Computed values

With HSE06 with spin–orbit coupling, we obtain for hole carriers in CuP3O8 (No. 12) (remark: The holes are so heavy that they may hop rather than move in bands, which the calculation assumes) a Seebeck coefficient α for a doping density of 1e+18/cm³ at 300 K of 801 μV/K, a Seebeck coefficient α for a doping density of 1e+19/cm³ at 300 K of 603 μV/K, a Seebeck coefficient α for a doping density of 1e+20/cm³ at 300 K of 404 μV/K and a Seebeck coefficient α for a doping density of 1e+21/cm³ at 300 K of 203 μV/K.
With r2SCAN with spin–orbit coupling, we obtain for mobile electrons in Bi3SbSe6 (No. 11) (remark: The undoped crystal's own electrons and holes change the coefficient by 10 μV/K or more up to 10¹⁸ per cm³ at 600 K and up to 10¹⁹ at 900 K, and the second set's often at heavier doping and lower temperature too. Those values hang on the gap, and on giving electrons and holes the same relaxation time. r2SCAN usually makes a gap too narrow. HSE06 gives these bands a gap of 0.86 eV) a Seebeck coefficient α for a doping density of 1e+18/cm³ at 300 K of -440 μV/K, a Seebeck coefficient α for a doping density of 1e+19/cm³ at 300 K of -250 μV/K, a Seebeck coefficient α for a doping density of 1e+20/cm³ at 300 K of -100 μV/K and a Seebeck coefficient α for a doping density of 1e+21/cm³ at 300 K of -33 μV/K.
Calculations on electrons in BeSnAsP (Cc) with HSE06 with spin–orbit coupling yield a Seebeck coefficient α for a doping density of 1e+18/cm³ at 300 K of -459 μV/K, a Seebeck coefficient α for a doping density of 1e+19/cm³ at 300 K of -265 μV/K, a Seebeck coefficient α for a doping density of 1e+20/cm³ at 300 K of -99 μV/K and a Seebeck coefficient α for a doping density of 1e+21/cm³ at 300 K of -42 μV/K.
With HSE06 with spin–orbit coupling, we obtain for mobile electrons in Pu2C3-type yttrium sesquicarbide a Seebeck coefficient α for a doping density of 1e+18/cm³ at 300 K of -11 μV/K, a Seebeck coefficient α for a doping density of 1e+19/cm³ at 300 K of -11 μV/K, a Seebeck coefficient α for a doping density of 1e+20/cm³ at 300 K of -17 μV/K and a Seebeck coefficient α for a doping density of 1e+21/cm³ at 300 K of -31 μV/K.
Calculations on holes in InGa3O6 (P-1) with r2SCAN with spin–orbit coupling (remark: The holes are so heavy that they may hop rather than move in bands, which the calculation assumes) yield a Seebeck coefficient α for a doping density of 1e+18/cm³ at 300 K of 793 μV/K, a Seebeck coefficient α for a doping density of 1e+19/cm³ at 300 K of 595 μV/K, a Seebeck coefficient α for a doping density of 1e+20/cm³ at 300 K of 396 μV/K and a Seebeck coefficient α for a doping density of 1e+21/cm³ at 300 K of 199 μV/K.
With HSE06 with spin–orbit coupling, we obtain for holes in BiGaO3 (Pcca) a Seebeck coefficient α for a doping density of 1e+18/cm³ at 300 K of 619 μV/K, a Seebeck coefficient α for a doping density of 1e+19/cm³ at 300 K of 422 μV/K, a Seebeck coefficient α for a doping density of 1e+20/cm³ at 300 K of 236 μV/K and a Seebeck coefficient α for a doping density of 1e+21/cm³ at 300 K of 97 μV/K.
Calculations on electrons in BaPdS2 (Cmcm) with HSE06 with spin–orbit coupling yield a Seebeck coefficient α for a doping density of 1e+18/cm³ at 300 K of -411 μV/K, a Seebeck coefficient α for a doping density of 1e+19/cm³ at 300 K of -220 μV/K, a Seebeck coefficient α for a doping density of 1e+20/cm³ at 300 K of -77 μV/K and a Seebeck coefficient α for a doping density of 1e+21/cm³ at 300 K of -68 μV/K.
Calculations on electrons in Ag2CuAsSe4 (I-4) with HSE06 with spin–orbit coupling yield a Seebeck coefficient α for a doping density of 1e+18/cm³ at 300 K of -184 μV/K, a Seebeck coefficient α for a doping density of 1e+19/cm³ at 300 K of -67 μV/K and a Seebeck coefficient α for a doping density of 1e+20/cm³ at 300 K of -68 μV/K.
Calculations on hole carriers in ZrOsSi (No. 62) with HSE06 with spin–orbit coupling yield a Seebeck coefficient α for a doping density of 1e+18/cm³ at 300 K of 75 μV/K, a Seebeck coefficient α for a doping density of 1e+19/cm³ at 300 K of 106 μV/K, a Seebeck coefficient α for a doping density of 1e+20/cm³ at 300 K of 52 μV/K and a Seebeck coefficient α for a doping density of 1e+21/cm³ at 300 K of 57 μV/K.
Calculations on mobile electrons in Y2VO4(AsO4) (No. 119) with r2SCAN with spin–orbit coupling yield a Seebeck coefficient α for a doping density of 1e+18/cm³ at 300 K of -599 μV/K, a Seebeck coefficient α for a doping density of 1e+19/cm³ at 300 K of -402 μV/K, a Seebeck coefficient α for a doping density of 1e+20/cm³ at 300 K of -211 μV/K and a Seebeck coefficient α for a doping density of 1e+21/cm³ at 300 K of -64 μV/K.
With HSE06 with spin–orbit coupling, we obtain for hole carriers in NbSe2Br2 (No. 2) a Seebeck coefficient α for a doping density of 1e+18/cm³ at 300 K of 630 μV/K, a Seebeck coefficient α for a doping density of 1e+19/cm³ at 300 K of 432 μV/K, a Seebeck coefficient α for a doping density of 1e+20/cm³ at 300 K of 237 μV/K and a Seebeck coefficient α for a doping density of 1e+21/cm³ at 300 K of 74 μV/K.
With r2SCAN with spin–orbit coupling, we obtain for mobile electrons in YCrO4F (No. 12) a Seebeck coefficient α for a doping density of 1e+18/cm³ at 300 K of -591 μV/K, a Seebeck coefficient α for a doping density of 1e+19/cm³ at 300 K of -394 μV/K, a Seebeck coefficient α for a doping density of 1e+20/cm³ at 300 K of -204 μV/K and a Seebeck coefficient α for a doping density of 1e+21/cm³ at 300 K of -67 μV/K.
With r2SCAN with spin–orbit coupling, we obtain for hole carriers in matlockite (lead chlorofluoride) a Seebeck coefficient α for a doping density of 1e+18/cm³ at 300 K of 700 μV/K, a Seebeck coefficient α for a doping density of 1e+19/cm³ at 300 K of 502 μV/K, a Seebeck coefficient α for a doping density of 1e+20/cm³ at 300 K of 305 μV/K and a Seebeck coefficient α for a doping density of 1e+21/cm³ at 300 K of 117 μV/K.
Calculations on holes in CuMg14AlO16 (Pmmm) with r2SCAN with spin–orbit coupling (remark: The undoped crystal's own electrons and holes change the coefficient by 10 μV/K or more up to 10¹⁸ per cm³ at 900 K, and the second set's often at heavier doping and lower temperature too. Those values hang on the gap, and on giving electrons and holes the same relaxation time. r2SCAN usually makes a gap too narrow. HSE06 gives these bands a gap of 2.64 eV) yield a Seebeck coefficient α for a doping density of 1e+18/cm³ at 300 K of 698 μV/K, a Seebeck coefficient α for a doping density of 1e+19/cm³ at 300 K of 500 μV/K, a Seebeck coefficient α for a doping density of 1e+20/cm³ at 300 K of 300 μV/K and a Seebeck coefficient α for a doping density of 1e+21/cm³ at 300 K of 89 μV/K.
With r2SCAN with spin–orbit coupling, we obtain for electrons in SrZn(SeO4)2 (R-3) a Seebeck coefficient α for a doping density of 1e+18/cm³ at 300 K of -397 μV/K, a Seebeck coefficient α for a doping density of 1e+19/cm³ at 300 K of -207 μV/K and a Seebeck coefficient α for a doping density of 1e+20/cm³ at 300 K of -66 μV/K.
With r2SCAN with spin–orbit coupling, we obtain for hole carriers in SeO2 (selenium dioxide) (No. 135) a Seebeck coefficient α for a doping density of 1e+18/cm³ at 300 K of 624 μV/K, a Seebeck coefficient α for a doping density of 1e+19/cm³ at 300 K of 427 μV/K, a Seebeck coefficient α for a doping density of 1e+20/cm³ at 300 K of 235 μV/K and a Seebeck coefficient α for a doping density of 1e+21/cm³ at 300 K of 81 μV/K.
With HSE06 with spin–orbit coupling, we obtain for hole carriers in CaBi2O4 (No. 74) a Seebeck coefficient α for a doping density of 1e+18/cm³ at 300 K of 612 μV/K, a Seebeck coefficient α for a doping density of 1e+19/cm³ at 300 K of 414 μV/K, a Seebeck coefficient α for a doping density of 1e+20/cm³ at 300 K of 223 μV/K and a Seebeck coefficient α for a doping density of 1e+21/cm³ at 300 K of 69 μV/K.
Calculations on electrons in SrMgCr2O8 (P-3m1) with HSE06 with spin–orbit coupling (remark: The electrons are so heavy that they may hop rather than move in bands, which the calculation assumes) yield a Seebeck coefficient α for a doping density of 1e+18/cm³ at 300 K of -786 μV/K, a Seebeck coefficient α for a doping density of 1e+19/cm³ at 300 K of -587 μV/K, a Seebeck coefficient α for a doping density of 1e+20/cm³ at 300 K of -389 μV/K and a Seebeck coefficient α for a doping density of 1e+21/cm³ at 300 K of -190 μV/K.
Calculations on holes in Hf2RuPdSb2 (I-42d) with HSE06 with spin–orbit coupling yield a Seebeck coefficient α for a doping density of 1e+18/cm³ at 300 K of 544 μV/K, a Seebeck coefficient α for a doping density of 1e+19/cm³ at 300 K of 347 μV/K, a Seebeck coefficient α for a doping density of 1e+20/cm³ at 300 K of 166 μV/K and a Seebeck coefficient α for a doping density of 1e+21/cm³ at 300 K of 50 μV/K.
Calculations on hole carriers in TiRhAs (No. 62) with r2SCAN with spin–orbit coupling (remark: The undoped crystal's own electrons and holes change the coefficient by 10 μV/K or more up to 10²¹ per cm³ at 300 K, up to 10²¹ at 600 K and up to 10²¹ at 900 K, and the second set's often at heavier doping and lower temperature too. Those values hang on the overlap, and on giving electrons and holes the same relaxation time. r2SCAN can close a real gap. HSE06 gives these bands no gap) yield a Seebeck coefficient α for a doping density of 1e+18/cm³ at 300 K of 25 μV/K, a Seebeck coefficient α for a doping density of 1e+19/cm³ at 300 K of 26 μV/K, a Seebeck coefficient α for a doping density of 1e+20/cm³ at 300 K of 40 μV/K and a Seebeck coefficient α for a doping density of 1e+21/cm³ at 300 K of 62 μV/K.
Calculations on mobile electrons in Ba(BrO3)2·H2O (No. 15) with HSE06 with spin–orbit coupling yield a Seebeck coefficient α for a doping density of 1e+18/cm³ at 300 K of -628 μV/K, a Seebeck coefficient α for a doping density of 1e+19/cm³ at 300 K of -430 μV/K, a Seebeck coefficient α for a doping density of 1e+20/cm³ at 300 K of -238 μV/K and a Seebeck coefficient α for a doping density of 1e+21/cm³ at 300 K of -76 μV/K.
With HSE06 with spin–orbit coupling, we obtain for electrons in 15R-SiC (R3m) a Seebeck coefficient α for a doping density of 1e+18/cm³ at 300 K of -466 μV/K, a Seebeck coefficient α for a doping density of 1e+19/cm³ at 300 K of -271 μV/K, a Seebeck coefficient α for a doping density of 1e+20/cm³ at 300 K of -105 μV/K and a Seebeck coefficient α for a doping density of 1e+21/cm³ at 300 K of -24 μV/K.
Calculations on holes in Ag2CdGeO4 (I-4) with HSE06 with spin–orbit coupling yield a Seebeck coefficient α for a doping density of 1e+18/cm³ at 300 K of 529 μV/K, a Seebeck coefficient α for a doping density of 1e+19/cm³ at 300 K of 333 μV/K, a Seebeck coefficient α for a doping density of 1e+20/cm³ at 300 K of 152 μV/K and a Seebeck coefficient α for a doping density of 1e+21/cm³ at 300 K of 41 μV/K.
Calculations on holes in LaSF (P4/nmm) with r2SCAN with spin–orbit coupling yield a Seebeck coefficient α for a doping density of 1e+18/cm³ at 300 K of 574 μV/K, a Seebeck coefficient α for a doping density of 1e+19/cm³ at 300 K of 378 μV/K, a Seebeck coefficient α for a doping density of 1e+20/cm³ at 300 K of 197 μV/K and a Seebeck coefficient α for a doping density of 1e+21/cm³ at 300 K of 80 μV/K.
With r2SCAN with spin–orbit coupling, we obtain for hole carriers in TiSnO4 (No. 8) a Seebeck coefficient α for a doping density of 1e+18/cm³ at 300 K of 559 μV/K, a Seebeck coefficient α for a doping density of 1e+19/cm³ at 300 K of 362 μV/K, a Seebeck coefficient α for a doping density of 1e+20/cm³ at 300 K of 176 μV/K and a Seebeck coefficient α for a doping density of 1e+21/cm³ at 300 K of 51 μV/K.
With r2SCAN with spin–orbit coupling, we obtain for hole carriers in Zr2Ni2InBi (No. 122) (remark: The undoped crystal's own electrons and holes change the coefficient by 10 μV/K or more up to 10¹⁹ per cm³ at 600 K and up to 10²⁰ at 900 K, and the second set's often at heavier doping and lower temperature too. Those values, of which some even have their sign reversed, hang on the gap, and on giving electrons and holes the same relaxation time. HSE06 gives these bands a gap of 0.50 eV) a Seebeck coefficient α for a doping density of 1e+18/cm³ at 300 K of 644 μV/K, a Seebeck coefficient α for a doping density of 1e+19/cm³ at 300 K of 446 μV/K, a Seebeck coefficient α for a doping density of 1e+20/cm³ at 300 K of 250 μV/K and a Seebeck coefficient α for a doping density of 1e+21/cm³ at 300 K of 83 μV/K.
With HSE06 with spin–orbit coupling, we obtain for holes in Ba3YScS6 (R-3c) a Seebeck coefficient α for a doping density of 1e+18/cm³ at 300 K of 640 μV/K, a Seebeck coefficient α for a doping density of 1e+19/cm³ at 300 K of 444 μV/K, a Seebeck coefficient α for a doping density of 1e+20/cm³ at 300 K of 260 μV/K and a Seebeck coefficient α for a doping density of 1e+21/cm³ at 300 K of 121 μV/K.
With r2SCAN with spin–orbit coupling, we obtain for mobile electrons in α-magnesium antimonide (remark: The undoped crystal's own electrons and holes change the coefficient by 10 μV/K or more up to 10¹⁸ per cm³ at 600 K and up to 10¹⁹ at 900 K, and the second set's often at heavier doping and lower temperature too. Those values hang on the gap, and on giving electrons and holes the same relaxation time. r2SCAN usually makes a gap too narrow. HSE06 gives these bands a gap of 0.48 eV) a Seebeck coefficient α for a doping density of 1e+18/cm³ at 300 K of -497 μV/K, a Seebeck coefficient α for a doping density of 1e+19/cm³ at 300 K of -302 μV/K, a Seebeck coefficient α for a doping density of 1e+20/cm³ at 300 K of -128 μV/K and a Seebeck coefficient α for a doping density of 1e+21/cm³ at 300 K of -41 μV/K.
With r2SCAN with spin–orbit coupling, we obtain for hole carriers in Be2SeS (No. 115) a Seebeck coefficient α for a doping density of 1e+18/cm³ at 300 K of 461 μV/K, a Seebeck coefficient α for a doping density of 1e+19/cm³ at 300 K of 276 μV/K, a Seebeck coefficient α for a doping density of 1e+20/cm³ at 300 K of 140 μV/K and a Seebeck coefficient α for a doping density of 1e+21/cm³ at 300 K of 51 μV/K.
With r2SCAN with spin–orbit coupling, we obtain for hole carriers in MgCrO4 (magnesium chromate) (No. 12) (remark: The holes are so heavy that they may hop rather than move in bands, which the calculation assumes) a Seebeck coefficient α for a doping density of 1e+18/cm³ at 300 K of 763 μV/K, a Seebeck coefficient α for a doping density of 1e+19/cm³ at 300 K of 564 μV/K, a Seebeck coefficient α for a doping density of 1e+20/cm³ at 300 K of 366 μV/K and a Seebeck coefficient α for a doping density of 1e+21/cm³ at 300 K of 165 μV/K.